First-principles data

crystal  symmetry  system  theory  result
BAl4As4Sb  I-4m2  -  DD-PBE0  computed E_g^dir 0.952 eV
tetragonal Al3ZnY4 (110) surface  P4/mmm  10.0 Å thick film  HSEsol  density of electronic states g(E) within roughly 0.2 eV on either side of the Fermi level 0.403 states/eV per atom
Sr2Ir2Sn  C2/c  -  r²SCAN  abs. cross section per particle volume (small sphere in water, 400–700 nm) 14 μm²/μm³; abs. cross section per particle volume (small sphere in water, 700–1350 nm) 5.3 μm²/μm³
monoclinic C10H14N8NiO2  C2/m  -  r2SCAN+rVV10  average Ni Bader charge 1.39 e; average C Bader charge 1.13 e; average O Bader charge -1.23 e; average N Bader charge -1.40 e; average H Bader charge 0.07 e